| formula | symmetry | functional | result |
|---|---|---|---|
| MgHgZn2S4 | P3m1 | PET-OMat-S (machine-learned potential) | conventional cell volume (8 atoms) 180.4 Å³ |
| YSc8 | I4/mmm | PET-OMat-S (machine-learned potential) | conventional cell volume (Z = 2) 458.5 Å³ |
| PdPt3Cu2Al2 | Fmm2 | PET-OMAD-S (machine-learned potential) | conventional cell volume 433.9 Å³; number of formula units Z 4; volume per atom 13.56 Å³ |
| BaBiSb | C2/c | r²SCAN | conventional cell volume 419.0 Å³; number of atoms in the cell 12 |
| C14H14Cu2I2N4 | P-1 | r²SCAN+rVV10 | conventional cell volume (Z = 1) 407.5 Å³; volume per atom 11.32 Å³ |
| Ge3As2Te6 | R-3m | vdW-DF3-opt2 | conventional cell volume (hexagonal axes) 896.9 Å³; number of formula units Z 3; volume per atom 27.18 Å³ |
| CoBrCl | I212121 | r²SCAN+U+rVV10 | conventional cell volume (12 atoms) 319.3 Å³; volume per atom 26.61 Å³ |
| ZnTe | R-3m | PET-MAD-S 1.6+D3(BJ) (machine-learned potential) | conventional cell volume (hexagonal axes, Z = 6) 328.6 Å³ |
| MgCd4S5 | I-4m2 | PET-OMat-S+D3(BJ) (machine-learned potential) | conventional cell volume (20 atoms) 491.3 Å³ |
| Zr3NbC4 | Cmmm | r²SCAN | conventional cell volume 200.8 Å³; number of atoms in the cell 16 |
| BiInS | C2/m | r²SCAN+rVV10 | conventional cell volume 358.8 Å³; number of formula units Z 4 |
| CuAl | P3m1 | PET-OMAD-S (machine-learned potential) | conventional cell volume (4 atoms) 53.92 Å³ |
| Au6Ag2In | C2/m | PBEsol | conventional cell volume 311.6 Å³; number of atoms in the cell 18; volume per atom 17.31 Å³ |
| Nd4BI3Cl2 | C2/m | r²SCAN+rVV10 | conventional cell volume 656.4 Å³; number of formula units Z 2 |
| BaPd2SnAs | I4/mmm | r²SCAN | conventional cell volume 451.6 Å³; number of atoms in the cell 20 |
| ZrMn2B2 | I4/mmm | r²SCAN | conventional cell volume 109.6 Å³; number of atoms in the cell 10 |
| Ca5Ge2As6 | Pbam | r²SCAN | conventional cell volume (Z = 2) 634.4 Å³ |
| NbO2 | Fm-3m | mBEEF | conventional cell volume 122.1 Å³; number of formula units Z 4 |
| In4GaSb5 | Imm2 | r²SCAN | conventional cell volume 678.0 Å³; number of formula units Z 2; volume per atom 33.90 Å³ |
| Sc3BSn | R-3m | PW91 | conventional cell volume (hexagonal axes, Z = 3) 301.7 Å³ |
| Ti3NbC4 | Pm-3m | r²SCAN | conventional cell volume 83.76 Å³; number of formula units Z 1 |
| PbCN2 | P63/mmc | r²SCAN | conventional cell volume (Z = 2) 139.4 Å³; volume per atom 17.43 Å³ |
| ZnHfN2 | P3m1 | SCAN+rVV10 | conventional cell volume (4 atoms) 47.32 Å³ |
| Li2CuVS4 | P-42m | HSE06 | conventional cell volume 192.1 Å³; number of formula units Z 1 |
| rock salt LaSe | - | PBEsol | conventional cell volume 218.1 Å³; number of atoms in the cell 8; volume per atom 27.26 Å³ |
| AlB2-type VB2 | - | MACE-MPA-0 (machine-learned potential) | conventional cell volume (Z = 1) 23.48 Å³ |
| TaMoS3Se | Pmc21 | rVV10 | conventional cell volume 241.0 Å³; number of atoms in the cell 12 |
| Hg2PbSn | Cmmm | PBEsol | conventional cell volume 207.8 Å³; number of atoms in the cell 8 |
| RuSeTe | P21/c | PBEsol | conventional cell volume 242.3 Å³; number of formula units Z 4 |
| SrPuO2(SeO3)2 | P-1 | r²SCAN | conventional cell volume (24 atoms) 397.7 Å³ |
| Hg4SSe2Te | P4/mmm | revTPSS | conventional cell volume 193.3 Å³; number of formula units Z 1 |
| Ag5TiS4 | P-1 | r²SCAN+rVV10 | conventional cell volume 404.0 Å³; number of formula units Z 2 |